r2SCAN+U gives the calcium iron oxide Ca2Fe2O5 (#47) a volume of the unit cell of 108.7 Å³ and a number of formula units Z of 1.